Calculated properties

Crystal, Space group, System, Functional, Remark, Result
GaZn3Ba2, No. 25, -, r²SCAN, doubtful: it relaxed to a cell whose proportions differ from the given one's by over 8%, lowest optical phonon at the zone centre (negative if imaginary) 49.46 cm⁻¹
Ni2Y2Te, No. 187, under biaxial strain of +1% in the (0001) plane, GGA-PBEsol, -, lowest optical phonon at the zone centre (negative if imaginary) 83.37 cm⁻¹
Cr7Nb, No. 139, -, HSE, -, lowest optical phonon at the zone centre (negative if imaginary) 166.6 cm⁻¹
Ti2N2S, No. 36, +2% uniaxial deformation along [001], GGA-PBEsol, -, lowest optical phonon at the zone centre (negative if imaginary) 62.65 cm⁻¹; mean electronic relative permittivity 7.984; long-wavelength refractive index (mean over directions) 2.826
NiPtTi2Ge2, No. 160, -, CAM-B3LYP, -, lowest optical phonon at the zone centre (negative if imaginary) 116.9 cm⁻¹
Hg2CdSSe2, No. 36, -, GGA-PBEsol, -, lowest optical phonon at the zone centre (negative if imaginary) 22.45 cm⁻¹; mean lattice thermal conductivity at 300 K 0.861 W/(m K); mean lattice thermal conductivity at 300 K with a single isotope of each element 0.864 W/(m K)
PtMgSi, No. 216, -, HSE12, -, lowest optical phonon at the zone centre (negative if imaginary) 197.2 cm⁻¹
Ba2RbO6At, No. 148, -, HISS+SOC, -, lowest optical phonon at the zone centre (negative if imaginary) 71.65 cm⁻¹
Ca2LaTaO6, R-3, at 10 GPa, GGA-PBEsol, -, lowest optical phonon at the zone centre (negative if imaginary) 89.79 cm⁻¹; mean electronic relative permittivity 4.509; long-wavelength refractive index (mean over directions) 2.123; birefringence (extraordinary less ordinary index) -0.029
Sn2SrTe3, No. 164, -, DFT-LDA, -, lowest optical phonon at the zone centre (negative if imaginary) 55.63 cm⁻¹
WNb2CN2, No. 38, -, GGA-PBEsol, -, lowest optical phonon at the zone centre (negative if imaginary) 158.2 cm⁻¹
cubic perovskite barium metasilicate, No. 221, -, optPBE-vdW, -, lowest optical phonon at the zone centre (negative if imaginary) -152.3 cm⁻¹
ScGaCs2O4, No. 10, -, MACE-MPA-0 (machine-learned potential), -, lowest optical phonon at the zone centre (negative if imaginary) -51.87 cm⁻¹
ordered MoS1.75Se0.25, No. 8, -, rVV10, -, lowest optical phonon at the zone centre (negative if imaginary) 28.34 cm⁻¹
WMoAgCs3O8, No. 156, -, HSE, -, lowest optical phonon at the zone centre (negative if imaginary) 29.31 cm⁻¹
Y3PS2, No. 164, -, GGA-PBEsol, -, lowest optical phonon at the zone centre (negative if imaginary) 114.3 cm⁻¹; resistivity from phonons at 300 K (in the basal plane) 18.26 μΩ cm; resistivity from phonons at 300 K (along c) 18.00 μΩ cm; electron-phonon coupling constant λ 0.419; electrons' mean free path at 300 K 7.510 nm